First-principles data

ZnGaCr4S8 (F-43m) / DFT-r2SCAN / real part ε_1 of the complex permittivity for 633 nm light 9.6 / imaginary part of the dielectric function at 633 nm 2.2
C12H9BrN2O (P-1) / r2SCAN+rVV10 / electric field gradient V_zz at O -15.4 ×10²¹ V/m² / O quadrupolar asymmetry parameter η_Q 0.17 / magnitude of the O quadrupole coupling constant 9.56 MHz / highest nuclear quadrupole resonance frequency of oxygen 2.85 MHz / electric field gradient V_zz at Br 72.2 ×10²¹ V/m² / Br quadrupolar asymmetry parameter η_Q 0.06
tetragonal CaCe(PO4)2 (I-4m2) / DFT-HSE06 / computed minimum direct band gap 3.11 eV / computed band gap including spin-orbit coupling 2.92 eV
ZnAl2SeTe3 (P1), -1.5% uniaxial strain along [001] / DFT-r2SCAN / maximum distance from Te to its first-shell neighbors 2.659 Å / mean strain normal to the load axis 0.391 %
monoclinic rubidium lithium iodide (Rb2Li3I5) (C2/m) / r2SCAN+rVV10 shifted to the HSE06 gap / direct absorption edge (α = 1 μm⁻¹) 5.09 eV / computed onset energy in excess of the band gap E_g 0.12 eV / direct absorption edge (α = 10 μm⁻¹) 5.84 eV / direct absorption coefficient at 589 nm 0.00 per μm / photovoltaic efficiency limit of a 0.5 μm film from direct optical transitions 0.0 %
SrMgB2O5 (P21/c), Al on Mg's site / r2SCAN with HSE06 band edges / emission bandwidth at 300 K for hole capture by a center of charge -1 1.11 eV
monoclinic tantalum palladium nickel silicide (Ta2PdNiSi4) (Pm) / DFT-PBEsol / formation energy -0.4 eV atom⁻¹
triclinic Ag5Sn2 intermetallic (P-1), ε_biax = +1.6% in the (010) plane, all other strains zero / TM / computed E_gap 0.0 eV
montebrasite (LiAl(PO4)(OH)), T = 600 K / DFT-r2SCAN / cubic anharmonicity of the forces at classical thermal amplitudes as a percentage of the harmonic term 21 / percent 4-phonon contribution to τ⁻¹ of heat-carrying phonons 15 / coherences' conductivity κ_C as a percentage of total lattice thermal conductivity 22
hexagonal palladium zirconium antimonide (Pd2ZrSb) (P63/mmc) / DFT-r2SCAN / mean Bader basin volume V_Bader of Pd 19.0 Å3 / mean Bader basin volume V_Bader of Zr 14.6 Å3 / mean Bader basin volume V_Bader of Sb 22.1 Å3
tetragonal HfTa2Fe3 intermetallic (P4/mmm) / DFT-r2SCAN / net magnetization 0.2 μ_B/atom
La5In2Bi (I4/mcm) / DFT-r2SCAN / net spin moment μ_S from a spin-orbit calculation 0.12 μB per formula unit